{"formula": "In2P2Sr", "sg": "R-3m", "xc": "DFT-PBEsol", "lowest optical phonon at the zone centre (negative if imaginary) [cm⁻¹]": 62.58, "mean linear thermal expansion coefficient at 300 K [10⁻⁶/K]": 10.37, "thermal expansion coefficient across the c axis at 300 K [10⁻⁶/K]": 9.344, "thermal expansion coefficient along the c axis at 300 K [10⁻⁶/K]": 12.41, "mean Grüneisen parameter at 300 K": 1.161, "heat capacity at constant pressure at 300 K [J/(mol K)]": 118.00}
{"formula": "ZrCoSi", "sg": "P63mc", "xc": "PBEsol+DMFT", "electronic heat capacity coefficient γ [mJ/(mol K²)]": 7.026}
{"formula": "cubic Laves phase yttrium dialuminide (YAl2)", "xc": "r2SCAN, harmonic, at constant volume", "harmonic heat capacity at 298 K by r2SCAN [J/(mol K)]": 68.4}
{"formula": "NbNi6Sb", "sg": "Pmm2", "xc": "DFT (r2SCAN)", "energy above hull [meV/atom]": 58, "cohesive energy [eV/atom]": 4.76, "states at Fermi level [per eV per atom]": 0.68, "unenhanced Sommerfeld coefficient [mJ/(mol K²)]": 12.80, "density [g/cm³]": 9.60, "formation energy with spin-orbit coupling [eV/atom]": -0.145}
{"formula": "CoP2RuSc", "sg": "I-4m2", "xc": "DFT (r2SCAN)", "energy above hull [meV/atom]": 62, "cohesive energy [eV/atom]": 5.33, "states at Fermi level [per eV per atom]": 0.41, "unenhanced Sommerfeld coefficient [mJ/(mol K²)]": 4.80, "density [g/cm³]": 6.52}
{"formula": "quadruple perovskite Cr4LaMn3O12", "xc": "r2SCAN+U", "isochoric heat capacity (50 K) [J/(mol K)]": 34, "isochoric heat capacity (100 K) [J/(mol K)]": 120, "isochoric heat capacity (200 K) [J/(mol K)]": 276, "isochoric heat capacity (298 K) [J/(mol K)]": 366, "isochoric heat capacity (600 K) [J/(mol K)]": 458, "isochoric heat capacity (1000 K) [J/(mol K)]": 484}
{"formula": "In3IrPdTi3", "sg": "P-6", "xc": "PBEsol+DMFT", "electronic heat capacity coefficient γ [mJ/(mol K²)]": 19.128}
{"formula": "VRe", "sg": "Pm-3m", "xc": "DFT (r2SCAN)", "energy above hull [meV/atom]": 0.0, "cohesive energy [eV/atom]": 6.55, "states at Fermi level [per eV per atom]": 0.43, "unenhanced Sommerfeld coefficient [mJ/(mol K²)]": 2.04, "density [g/cm³]": 14.28, "formation energy with spin-orbit coupling [eV/atom]": -0.421}